{"compound": "Ce₂CoRuSi₂", "space_group": "P-4m2", "method": "r²SCAN", "conventional cell volume (Z = 1) [Å³]": 115.5}
{"compound": "BaYAu2", "space_group": "P4/mmm", "method": "GGA-PBEsol", "conventional cell volume [Å³]": 103.8, "number of atoms in the cell": 4, "volume per atom [Å³]": 25.95}
{"compound": "B₂BaRh₂", "space_group": "I4/mmm", "method": "GGA-PBE", "conventional cell volume (Z = 2) [Å³]": 176.6}
{"compound": "HfZr2Hg3", "space_group": "I4/mmm", "method": "GGA-PBEsol", "conventional cell volume (Z = 4) [Å³]": 497.4}
{"compound": "Ta₂W", "space_group": "P-3m1", "method": "BLYP", "conventional cell volume [Å³]": 54.06, "number of atoms in the cell": 3}
{"compound": "IrO₄W", "space_group": "Cmmm", "method": "PW91", "conventional cell volume [Å³]": 135.1, "number of atoms in the cell": 12, "volume per atom [Å³]": 11.26}
{"compound": "Si5C3", "space_group": "R3m", "method": "PBE+D3(BJ)", "conventional cell volume (hexagonal axes, Z = 3) [Å³]": 271.1}
{"compound": "C₇Si", "space_group": "R3m", "method": "GGA-PBEsol", "conventional cell volume (hexagonal axes, 24 atoms) [Å³]": 162.1, "volume per atom [Å³]": 6.755}
{"compound": "Ti", "space_group": "Im-3m", "method": "GGA-PBEsol", "conventional cell volume [Å³]": 32.91, "number of atoms in the cell": 2, "volume per atom [Å³]": 16.45}
{"compound": "Pb4ZnTe5", "space_group": "C2/m", "method": "GGA-PBEsol", "conventional cell volume [Å³]": 621.7, "number of atoms in the cell": 20}
{"compound": "cristobalite-like germanium(IV) selenide", "space_group": "I-42d", "method": "PET-OMat-S (machine-learned potential)", "conventional cell volume [Å³]": 359.4, "number of formula units Z": 4}
{"compound": "sodium potassium niobate (KNaNb₂O₆)", "space_group": "R3m", "method": "GGA-PBEsol", "conventional cell volume (hexagonal axes, 30 atoms) [Å³]": 378.3}